Computed values

Compound & Space group & Theory & V/N [Å3/atom] \\
\hline
ZrNi4Ag & F-43m & r²SCAN & 13.0 \\